Task: estimate the DFT (r2SCAN) result for Hf5Ge2Si3O20 (I4_1/amd).
Answer: mass per unit volume 7.18 g cm⁻³, ΔE vs. competing phases 16 meV per atom and cohesive energy Ec 6.87 eV atom⁻¹